Calculated properties

Compound; Space group; Functional; Result
P-3m1 HfS2(0001) on P-6m2 InSe(0001); -; r²SCAN+rVV10 with HSE06 band edges; "VBO (HfS2 relative to InSe) -0.89 eV; CBO (HfS2 relative to InSe) -0.14 eV"
Pb2(SeO4)F2; C2/c; GW (G0W0@r²SCAN); "calculated direct band gap 5.90 eV; QP weight at the VBM 0.79; Z(CBM) 0.82; bandgap calculated with spin–orbit coupling (SOC) 5.47 eV; calculated minimum direct band gap with spin-orbit coupling 5.64 eV"